Computed values

## As<sub>2</sub>Ni<sub>2</sub>Sm (P4/nmm)
r2SCAN results
superconducting transition temperature for μ* = 0.10 without 4f moments: 1.1 K
superconducting transition temperature for μ* = 0.16 without 4f moments: 0.30 K